Simulation summary

KTlOF2 (P4/mmm, tetragonal) was studied in r2SCAN, where its cell volume V equals 85.30 Å³, its number of formula units Z equals 1 and its volume per atom equals 17.06 Å³.
Within HISS, LaY3Fe4C4 (I4mm) is found to have a unit cell volume of 369.2 Å³ and a number of formula units Z of 2.